{"formula": "CGe13", "sg": "I-4m2", "case": "ε_biax = -2% in the (001) plane", "xc": "PBEsol", "lowest zone-center optical phonon frequency (negative if imaginary) [1/cm]": 47.16}